* ZrNiGeSi2 (Cmmm): PBE magnetization M 0.0 μ_B/atom
* EuAuGe (Imm2): r2SCAN magnetization M 2.4 μ_B/atom